DFT results

We ran r2SCAN shifted to the HSE06 gap on La3Cu3As4 in I-43d and found that its long-wavelength refractive index is 4.08, its optical permittivity ε_opt is 16.7, its index of refraction at 589 nm is 4.90, its E_onset (direct absorption, α = 1/μm) is 1.11 eV, its calculated absorption onset energy minus bandgap is 0.20 eV and its E_onset (direct absorption, α = 10/μm) is 1.61 eV.